Calculated properties

HgPu(PO4)2 [No. 12] by r2SCAN+U -> E_form -2.47 eV/atom
Pm6IrO12 (promethium iridium oxide) [No. 148] by r²SCAN -> E_form -3.12 eV/atom
Cd5HgSTe5 [No. 156] by r²SCAN -> volume per atom 33.6 Å^3/atom
Pt4Al3Ga [Im-3m] by vdW-DF3-opt2 -> E_form -0.79 eV/atom
TiIr3 on a ZnTe(001) substrate by r²SCAN -> interfacial energy σ 1.05 J m⁻²
Sb2TeSe2 [No. 160], n-type conduction by r2SCAN + spin-orbit coupling (remark: The undoped crystal's own electrons and holes change the coefficient by 10 μV/K or more up to 10¹⁹ per cm³ at 600 K and up to 10¹⁹ at 900 K, and the second set's often at heavier doping and lower temperature too. Those values, of which some even have their sign reversed, hang on the gap, and on giving electrons and holes the same relaxation time. r2SCAN usually makes a gap too narrow. HSE06 gives these bands a gap of 0.32 eV) -> maximum PF/τ at 300 K with a Seebeck coefficient of at least 100 μV/K in magnitude 2.1 ×10¹⁰ W/(m K² s), maximum PF/τ at 600 K with a Seebeck coefficient of at least 100 μV/K in magnitude 11 ×10¹⁰ W/(m K² s)
intermetallic Ca2Ir2Ga3Sn [No. 8] by r²SCAN -> Drude plasma frequency 4.42 eV, RMS Fermi velocity 5.80 ×10⁵ m/s, resistivity–mean free path product (ρλ) 15.3 ×10⁻¹⁶ Ω m², minimum plasma frequency 2.85 eV, ħω_p (max) 5.21 eV, resistivity–mean free path product along the best axis 11.1 ×10⁻¹⁶ Ω m²
Ag4InSnSb2 (silver indium tin antimonide) [No. 25] by r²SCAN -> computed E_gap 0.00 eV
intermetallic La4Co2Rh [No. 122] by r²SCAN -> lightness (L*) 82, CIE a* 3, colour coordinate b* 1, CIE 1976 a,b chroma 3
CdHg2Se2Te [No. 44], constrained to the MgHg2Se2Te lattice by PET-OMat-S (machine-learned potential) -> lowest Γ-point phonon frequency excluding acoustic modes (imaginary reported as negative) 20.24 cm-1
RuPdNi2B2 (ruthenium palladium nickel boride) [No. 42] by GGA-PBEsol -> E_form -0.12 eV/atom
TiMo2TaSi4 (titanium molybdenum tantalum silicide) [No. 25], under biaxial strain of +1.2% in the (100) plane by HSE -> computed E_gap 0.00 eV
Sr3(BO3)As [No. 194] by r²SCAN (remark: without LO-TO splitting) -> highest optical phonon frequency at Γ 1248 cm-1
intermetallic Hf2CrCo3 [No. 166] by r2SCAN + spin-orbit coupling -> m_L(Cr) with spins along the c direction -0.061 μB, m_L(Co) with spins along the c direction 0.094 μB, m_orb(Cr) for M ∥ a -0.021 μB, m_orb(Co) for M ∥ a 0.092 μB
CuAgB2S2Se2 [No. 5], under biaxial strain of -1.6% in the (010) plane by HSE -> computed E_g (direct) 2.895 eV
BaMgZnS3 (barium magnesium zinc sulfide) [No. 63] by r²SCAN -> elastic stiffness C11 109 GPa, elastic stiffness C12 35.2 GPa, elastic stiffness C13 30.4 GPa, elastic stiffness C22 92.0 GPa, elastic stiffness C23 25.1 GPa, elastic stiffness C33 85.1 GPa